First-principles data

Mo$_{2}$S$_{2}$TeSe [Imm2]
functional: PET-MAD-S 1.6 (machine-learned potential)
unit-cell volume (24 atoms): 502.4 Å³

lithium bismuth chromium oxide LiBiCr$_{4}$O$_{8}$ [Imm2]
functional: DFT-PBEsol
volume of the unit cell (Z = 2): 310.2 Å³